First-principles data

Task: estimate the LDA result for a sheet of 4H-CdI2 in P63mc (2 layers).
Answer: energy of cleavage 0.13 J m⁻²

Task: estimate the SevenNet-0+D3(BJ) (machine-learned potential) result for a free-standing 2D crystal of 3R-tungsten disulphide in R3m (3 monolayers).
Answer: energy of cleavage 0.53 J m⁻²

Q: What does rev-vdW-DF2 give for a free-standing 2D crystal of rhombohedral graphite (carbon) (2 monolayers)?
A: The energy of cleavage is 0.38 J m⁻².

Q: What does rVV10 give for a sheet of Sc2Se2Te in R-3m (1 layer)?
A: The energy of cleavage is 0.33 J m⁻².

Q: What does r²SCAN+D3(BJ) give for a free-standing 2D crystal of BiSbSeTe2 in P2/m (1 monolayer)?
A: The energy of cleavage is 0.31 J m⁻².

Q: What does r²SCAN+D3(BJ) give for a sheet of 1T-TaS2 in P-3m1 (3 layers)?
A: The energy of cleavage is 0.48 J m⁻².

Q: What does rev-vdW-DF2 give for a free-standing 2D crystal of ordered GeS0.5Se0.5 in P2_1/m (2 monolayers)?
A: The energy of cleavage is 0.53 J m⁻².

Task: estimate the PBE+D3(BJ) result for a sheet of WMoS4 in Pmma (1 layer).
Answer: energy of cleavage 0.54 J m⁻²

Q: What does PBE+D3(BJ) give for a sheet of 1T-TiSe2 in P-3m1 (1 layer)?
A: The energy of cleavage is 0.57 J m⁻².

Task: estimate the PBE+D3(BJ) result for a sheet of ZrSnS4 in C2/m (3 layers).
Answer: energy of cleavage 0.37 J m⁻²

Task: estimate the rev-vdW-DF2 result for a free-standing 2D crystal of ordered Sn0.5Ge0.5S0.5Se0.5 in P2_1/m (1 monolayer) (remark: doubtful).
Answer: energy of cleavage 0.44 J m⁻²

Q: What does r²SCAN+D3(BJ) give for a free-standing 2D crystal of ordered In0.5Ga0.5Se0.5Te0.5 in R3m (2 monolayers)?
A: The energy of cleavage is 0.27 J m⁻².

Q: What does PBE+D3(BJ) give for a free-standing 2D crystal of ScVTe10 in Amm2 (2 monolayers) (remark: doubtful)?
A: The energy of cleavage is 0.42 J m⁻².

Task: estimate the PBE+D3(BJ) result for a free-standing 2D crystal of CdI2-type hafnium(IV) selenide (4 monolayers).
Answer: energy of cleavage 0.46 J m⁻²

Task: estimate the r²SCAN+rVV10 result for a free-standing 2D crystal of Hf2ZrSe3Te3 in Cm (2 monolayers).
Answer: energy of cleavage 0.31 J m⁻²

Task: estimate the PET-OMat-S+D3(BJ) (machine-learned potential) result for a free-standing 2D crystal of PbCdTe2 in R3m (2 monolayers).
Answer: energy of cleavage 0.33 J m⁻²

Q: What does rev-vdW-DF2 give for a sheet of GeSb2Se2Te2 in R3m (1 layer) (remark: doubtful)?
A: The energy of cleavage is 0.37 J m⁻².

Q: What does LDA give for a sheet of VS2 in P-3m1 (2 layers)?
A: The energy of cleavage is 0.32 J m⁻².

Task: estimate the PBE+D3(BJ) result for a free-standing 2D crystal of Bi2InSbS6 in Cm (2 monolayers).
Answer: energy of cleavage 0.39 J m⁻²

Q: What does MACE-MPA-0+D3(BJ) (machine-learned potential) give for a sheet of Sb2Se2Te in R-3m (3 layers)?
A: The energy of cleavage is 0.44 J m⁻².

Task: estimate the LDA result for a free-standing 2D crystal of antimony(III) selenide in Pnma (1 monolayer).
Answer: energy of cleavage 0.37 J m⁻²

Q: What does r²SCAN+D3(BJ) give for a free-standing 2D crystal of silver(I) nitrite in Imm2 (3 monolayers)?
A: The energy of cleavage is 0.63 J m⁻².

Q: What does SevenNet-0+D3(BJ) (machine-learned potential) give for a sheet of GaAlO3 in R3m (3 layers)?
A: The energy of cleavage is 1.22 J m⁻².

Q: What does rev-vdW-DF2 give for a free-standing 2D crystal of NiClI in R3m (2 monolayers)?
A: The energy of cleavage is 0.30 J m⁻².